{"formula": "SrZn2N2", "sg": "P-3m1", "xc": "hybrid DFT (HSE06)", "total spin moment [μB/formula unit]": 0.00}
{"formula": "Ba3IrO5", "sg": "P4/mbm", "xc": "DFT (r2SCAN)", "remark": "the magnetic order is undecided", "total spin moment [μB/formula unit]": 0.98}